Simulation summary

Compound & Space group & Theory & Remark & Result \\
\hline
Zn2VGe2 & Imm2 & RPBE & doubtful & unit cell volume 188.1 Å³; number of formula units Z 2 \\
beta-Ti$_{3}$Au & Pm$\bar{3}$n, no. 223 & EAM (force field) & - & cell volume V (Z = 2) 147.2 Å³ \\
BaSr$_{4}$ & R$\bar{3}$m, no. 166 & r²SCAN & - & unit cell volume (hexagonal axes) 861.1 Å³; number of formula units Z 3 \\
Mg$_{2}$NiCu & Fm$\bar{3}$m, no. 225 & PBEsol & - & unit cell volume 229.5 Å³; number of atoms in the cell 16; volume per atom 14.35 Å³ \\
YGa$_{3}$Ge & P$\bar{1}$, no. 2 & r²SCAN & - & unit cell volume 1380 Å³; number of formula units Z 14; volume per atom 19.71 Å³ \\
CaHfCu2 & P4/mmm & r²SCAN & - & cell volume 76.76 Å³; number of formula units Z 1 \\
Cu$_{6}$GeSi & Fm$\bar{3}$m, no. 225 & r²SCAN & - & conventional cell volume 384.3 Å³; number of atoms in the cell 32; volume per atom 12.01 Å³ \\
Pb$_{2}$TiSnO$_{6}$ & P4/mmm, no. 123 & LDA & - & unit cell volume (10 atoms) 126.5 Å³; volume per atom 12.65 Å³ \\
Ca$_{2}$SrO$_{3}$ & P$\bar{3}$m1, no. 164 & mBEEF & - & unit cell volume (6 atoms) 92.04 Å³; volume per atom 15.34 Å³ \\
SrMg$_{2}$P$_{2}$O$_{8}$ & R$\bar{3}$, no. 148 & r²SCAN+D3(BJ) & - & unit-cell volume (hexagonal axes, 39 atoms) 429.7 Å³ \\
Mn$_{3}$Ir$_{4}$Ga & Pmmm, no. 47 & r²SCAN & - & unit-cell volume (Z = 1) 111.3 Å³ \\
Cs2AgGdBr6 & Fm-3m & r²SCAN & - & volume of the unit cell (40 atoms) 1448 Å³ \\
BaSi$_{2}$S$_{5}$ & Fd$\bar{3}$m, no. 227 & r²SCAN+rVV10 & - & volume of the conventional unit cell 3181 Å³; number of formula units Z 16; volume per atom 24.85 Å³ \\
La2MnRuP2O2 & P-4m2 & r²SCAN & - & cell volume V 139.0 Å³; number of formula units Z 1; volume per atom 17.38 Å³ \\
Bi$_{3}$ScO$_{6}$ & R$\bar{3}$, no. 148 & SevenNet-0 (machine-learned potential) & - & volume of the conventional unit cell (hexagonal axes) 973.4 Å³; number of formula units Z 6 \\
FeSnSi & I4/mmm, no. 139 & PBEsol & - & volume of the conventional unit cell (12 atoms) 182.4 Å³ \\
Pd2Ga & Pnma & r²SCAN & - & volume of the unit cell 175.3 Å³; number of atoms in the cell 12 \\
RuIr & R$\bar{3}$m, no. 166 & LDA & - & unit cell volume (hexagonal axes) 80.87 Å³; number of formula units Z 3; volume per atom 13.48 Å³ \\
Ge$_{4}$SSe$_{2}$Te & Cmmm, no. 65 & PBEsol & - & unit cell volume 349.6 Å³; number of formula units Z 2 \\
Ca$_{2}$AlSbO$_{6}$ & C2/m, no. 12 & SevenNet-0+D3(BJ) (machine-learned potential) & - & unit cell volume (Z = 2) 222.3 Å³ \\
Ba$_{4}$Bi$_{3}$TeO$_{12}$ & R$\bar{3}$, no. 148 & r²SCAN+rVV10 & - & unit cell volume (hexagonal axes, Z = 3) 983.4 Å³ \\
Cd$_{3}$Al$_{2}$Si$_{3}$O$_{12}$ garnet & - & PBE0 & - & unit cell volume 1653 Å³; number of formula units Z 8 \\
MgCdS2 & P-4m2 & r²SCAN & - & cell volume 95.96 Å³; number of formula units Z 1 \\
IrAl$_{3}$ & P6$_{3}$/mmc, no. 194 & r²SCAN & - & volume of the unit cell (8 atoms) 122.0 Å³ \\